Computed values

orthorhombic Mo₂Ag₃Co₃ (space group #38) by OFR2 (remark: doubtful) -> magnetic moment 0.29 μB/formula unit
monoclinic CoCr₂Te₄ (space group #12) by r²SCAN -> magnetic moment 7.46 μB/formula unit
tetragonal RbHg₂F₃ (space group #123) by HSE06 -> magnetic moment 0.00 μB/formula unit
tetragonal In₂SnTe (space group #122) by r²SCAN -> magnetic moment 0.00 μB/formula unit
Be5Te4Se (space group I-4) by r²SCAN+rVV10 -> magnetic moment 0.00 μB/formula unit
hexagonal YThCu₆Be₄ (space group #191) by r²SCAN -> magnetic moment 0.00 μB/formula unit
IrNi12Ga3 (space group P4/mmm) by r²SCAN (remark: another spin order may be lower) -> magnetic moment 5.08 μB/formula unit
monoclinic Dy₄Te₃S₄ (space group #12) by r²SCAN (remark: 4f moments left out) -> magnetic moment 0.00 μB/formula unit